First-principles data

We ran HSE06 + spin-orbit coupling on hole transport in bismuth zinc oxide (Bi₂ZnO₄) in C2/m, no. 12 and found that its maximum power factor per unit relaxation time (PF/τ) for Seebeck magnitudes ≥ 100 μV/K at 300 K is 4.3 ×10¹⁰ W/(m K² s).

When lanthanum silver arsenide (LaAg₂As₂) in I4/mmm, no. 139 is calculated with r2SCAN, the minimum Ag–As interatomic distance is 2.73 angstrom and the minimum La–As interatomic distance is 3.24 angstrom.

When Mg6GaSi2 in Immm is calculated with r2SCAN, the formation energy per atom is -0.05 eV per atom.

When the La-Ni-Sn compound La₃Ni₄Sn₂ in C2/m, no. 12 is calculated with r2SCAN, the C46 is -0.4 GPa.

When calcium zinc tin fluoride (CaZnSnF₆) in P312, no. 149 is calculated with r2SCAN shifted to the HSE06 gap, the n(0) is 1.63, the clamped-ion dielectric permittivity ε(∞) is 2.66, the 589 nm refractive index is 1.66, the birefringence in the long-wavelength limit is 0.010, the Δn at 589 nm is 0.009 and the V_d is 30.

We ran r2SCAN+U on HfTaMoO6 in P-31c and found that its compression modulus is 189 GPa.

When lanthanum cobalt ruthenium silicide (La₂CoRuSi₂) in P4̄m2, no. 115 is calculated with r2SCAN, the volume-normalised absorption cross-section of a small spherical particle in water over 400–700 nm is 14 μm²/μm³ and the volume-normalised absorption cross-section of a small spherical particle in water over 700–1350 nm is 5.5 μm²/μm³.

We ran r2SCAN on scandium zinc silicide (Sc₂Zn₆Si₃) in P6̄2m, no. 189 and found that its mean Bader atomic volume of scandium is 12.4 Å3, its mean Bader atomic volume of zinc is 15.0 Å3 and its mean Bader atomic volume of silicon is 21.1 Å3.

When holes in Ba3Ga2N4 in Pnna is calculated with HSE06 + spin-orbit coupling, the (PF/τ)_max (300 K) is 9.3 ×10¹⁰ W/(m K² s), the (PF/τ)_max (600 K) is 13 ×10¹⁰ W/(m K² s) and the (PF/τ)_max (900 K) is 15 ×10¹⁰ W/(m K² s).

When rubidium iridium selenide (RbIrSe₂) in P3̄m1, no. 164 is calculated with r2SCAN+rVV10, the distance to the convex hull is 0.0 meV per atom, the cohesive energy per atom is 4.19 eV per atom, the density ρ is 7.53 g/cm3 and the SOC-corrected formation energy is -0.734 eV per atom.

When the Rh-Ni compound Rh₃Ni in P6̄m2, no. 187 is calculated with PET-OMat-S (machine-learned potential) (remark: not the ground state), the C44 is 59.10 GPa, the Voigt-Reuss-Hill Poisson ratio ν_VRH is 0.329, the polycrystalline longitudinal sound velocity is 5.454 km s⁻¹, the transverse acoustic velocity v_T in polycrystalline form is 2.754 km s⁻¹ and the Debye temperature from elastic constants is 386.6 K.

When Cs₂Mg(SeO₄)₂·6H₂O in P2₁/c, no. 14 is calculated with r2SCAN, the shear elastic modulus is 8 GPa and the E-modulus is 23 GPa.

We ran PBEsol on the (100) surface of Ag5Sn in Cmmm (8.4 Å film) and found that its DOS within ~0.2 eV of E_F is 0.276 states/eV per atom.

When PbNbNO₂ in I4cm, no. 108 is calculated with PBEsol, the theoretical VBM–CBM gap is 0.64 eV.

We ran HSE06 on AgZn2InS4 in I-4 and found that its valence band complexity factor N_v*K* from HSE06 is 2.8, its m_h* in the lightest direction (HSE06) is 0.85 m_e, its m_h* in the heaviest direction (HSE06) is 0.94 m_e, its HSE06 minimum direct VB1–VB2 splitting near the VBM is 0.01 eV, its assured hole Fermi surface complexity factor (HSE06) is 2.8 and its assured DOS mass m_d* for holes from HSE06 is 1.76 m_e.

We ran r2SCAN+rVV10 on monoclinic Pb₂O₃(101̄) on top of cubic CdS(110) and found that its W_sep is 0.90 J/m2, its smallest cross-interface atomic separation is 1.64 angstrom and its interface dipole potential is -0.01 eV.

We ran r2SCAN+rVV10 on orthorhombic Ca₃GeO(121) on top of cubic SrTiO₃(110), fit 2 and found that its W_sep is 1.09 J/m2 and its smallest cross-interface atomic separation is 2.30 angstrom.

We ran r2SCAN on the Zr-Pt-Zn compound ZrPtZn₅ in P4/mmm, no. 123 and found that its mean Bader atomic volume of zirconium is 14.7 Å3, its mean Bader atomic volume of platinum is 22.6 Å3 and its mean Bader atomic volume of zinc is 15.8 Å3.

When Cu2ZnIn2S5 in Cm is calculated with r2SCAN, the centroid of the Cu-projected phonon DOS is 109 cm^-1, the centroid of the Zn-projected phonon DOS is 143 cm^-1, the centroid of the In-projected phonon DOS is 124 cm^-1 and the centroid of the S-projected phonon DOS is 265 cm^-1.

We ran r2SCAN+U on MgCoP₂O₇ in P1̄, no. 2 and found that its average Bader charge of Mg is 1.79 e, its average Bader charge of Co is 1.49 e, its average Bader charge of P is 3.89 e and its average Bader charge of O is -1.58 e.

We ran r2SCAN shifted to the HSE06 gap on BaSbO₃ in C2/m, no. 12 and found that its theoretical E_onset − E_g is 1.20 eV, its photon energy at which the direct absorption coefficient reaches 10 μm⁻¹ is 2.72 eV, its α_dir(589 nm) is 0.00 per μm and its maximum theoretical PV efficiency for a 0.5-micrometer-thick absorber (direct absorption only) is 4.1 %.

We ran r2SCAN + spin-orbit coupling on Ag2AlBSe4 in I-4 and found that its VB spin splitting is 21 meV and its conduction-electron spin splitting is 0.00 meV.

We ran r2SCAN on DyPtAl in Pnma and found that its Fermi-level density of states is 0.44 per eV per atom.

When the Ta-Mo compound Ta₄Mo₅ in P3̄m1, no. 164 is calculated with PBEsol+DMFT, the largest local d moment surviving at long times in the paramagnet is 0.055 Bohr magnetons, the largest instantaneous d-shell magnetic moment is 1.745 Bohr magnetons and the m*/m_band is 1.054.

We ran MGGAC on SrInGeH in P3m1, no. 156 and found that its hole effective mass (harmonic mean over directions) is 0.185 m_e.

When strontium palladium silver germanide (Sr₂Pd₃AgGe₄) in P4̄m2, no. 115 is calculated with r2SCAN, the Ge 4p PDOS per atom integrated over occupied states is 3.1 and the centre of gravity of the occupied Ge 4p states with respect to the Fermi energy is -2.84 eV.

We ran HSE06 on titanium tungsten nitride (TiWN₂) in P6̄m2, no. 187 and found that its theoretical VBM–CBM gap is 0.00 eV.

When monoclinic As₂Se₃(010) on top of monoclinic ZnWO₄(110) is calculated with r2SCAN+rVV10, the W_sep is 0.27 J/m2, the smallest cross-interface atomic separation is 2.57 angstrom and the interface dipole potential is -0.40 eV.

We ran r2SCAN+U on Sr5Ca3Mn7TiO24 in Cm and found that its c-axis electron effective mass is 0.33 m_e, its electron effective mass along a is 0.62 m_e and its effective electron mass in the b direction is 0.63 m_e.

We ran PBEsol+SOC on USn in I41/amd and found that its theoretical VBM–CBM gap is 0.00 eV.

When MgTi3Ir4 in R-3m is calculated with r2SCAN, the unscreened free-carrier plasma energy ħω_p is 3.36 eV, the minimum principal-axis bare plasma energy ħω_p,min is 3.28 eV, the lowest plasmon energy is 13.11 eV, the solar absorptance of an opaque sample is 46 %, the fraction of daylight transmitted by a 10-nm-thick film is 21 % and the hyperbolic bandwidth is 0.00 eV.

When the (100) surface of CaNb2O3(PO4)2 in C2/c (ending in half a plane of CaO over O, from the bulk band edges) is calculated with r2SCAN, the VBM depth below vacuum is 6.53 eV.